LaRuPtGa₂ (P4/nmm) | DFT (r2SCAN) | bulk modulus 122 GPa
Y4InAl3 (P4/mmm) | DFT (r2SCAN) | bulk modulus 65 GPa